{"compound": "FeMgO₈S₂", "space_group": "C2/m, #12", "method": "r2SCAN+U", "unit cell volume [Å³]": 271.4, "number of atoms in the cell": 24, "volume per atom [Å³]": 11.31}
{"compound": "Cu₂Hf₃Si₄", "space_group": "C2/m, #12", "method": "r2SCAN", "unit cell volume [Å³]": 274.8, "number of atoms in the cell": 18, "volume per atom [Å³]": 15.27}
{"compound": "N₂ScTi", "space_group": "I4₁/amd, #141", "method": "r2SCAN", "unit-cell volume (16 atoms) [Å³]": 165.1, "volume per atom [Å³]": 10.32}
{"compound": "AgCs₂F₆Rb", "space_group": "Fm-3m, #225", "method": "LDA", "conventional cell volume (40 atoms) [Å³]": 755.3, "volume per atom [Å³]": 18.88}
{"compound": "InS₂Sb", "space_group": "P4/mmm, #123", "method": "MS-B86bl", "unit cell volume (4 atoms) [Å³]": 93.84, "volume per atom [Å³]": 23.46}
{"compound": "Na2Zn4W4SiO16F6", "space_group": "C2/m", "method": "HSEsol", "cell volume (Z = 2) [Å³]": 739.2}
{"compound": "Ti2SnC MAX phase", "space_group": "P63/mmc", "method": "r2SCAN+D3", "cell volume [Å³]": 117.0, "number of atoms in the cell": 8}
{"compound": "ordered Mg₀.₇₅Zn₀.₂₅O", "space_group": "Pmm2, #25", "method": "PBEsol", "volume of the conventional unit cell (8 atoms) [Å³]": 89.03}